Computed values

BiMnS2I (R3m) by r2SCAN+rVV10 → maximum local moment m_max 4.40 μ_B, volume magnetization μ0M 0.00 T, energy of the lowest non-ferromagnetic order relative to the ferromagnetic state -4 meV per magnetic atom